Computed values

formula  space group  case  method  rise of the phonon-limited resistivity with temperature at 300 K in r2SCAN, with any correction for spin-orbit coupling [% per K]
tetragonal Y5Cu2Bi  I4/mcm, tetragonal  -  Ziman's formula (on r2SCAN's electron-phonon coupling, with PBEsol's spin-orbit correction)  0.344
cubic YHfPd6  Fm-3m, cubic  spin-orbit: if heavy  Ziman's formula (on r2SCAN's electron-phonon coupling, with PBEsol's spin-orbit correction)  0.355